DFT results

Compound	Symmetry	System	Method	Maximum distance from As to its first-shell neighbors [Å]	Strain perpendicular to the (001) plane [%]
AlBAsSb	Pmm2	+1% biaxial strain in the (001) plane	DFT (r2SCAN)	2.438	-0.665